[r2SCAN+rVV10] GeTaWS7 [Pmc2_1]: total magnetic moment = 0.08 μB/formula unit
[r²SCAN] MoOF3 [P2_1/c] (remark: the magnetic order is undecided): total magnetic moment = 1.0 μB/formula unit
[GGA-PBEsol] Mn5O8 [C2/m] (remark: doubtful: this method may have relaxed the cell to another structure than the given one; other calculations of this phase find no net moment): total magnetic moment = 1.00 μB/formula unit
[GGA-PBEsol] FePt3 [Cmcm] (remark: not the ground state): total magnetic moment = 0.00 μB/formula unit